1. MoCu3RuNi3 in #8: hybrid DFT (HSE06) (remark: doubtful: it includes the strain energy of another functional's geometry) relative energy vs. Pmm2 ordering -91.30 meV atom⁻¹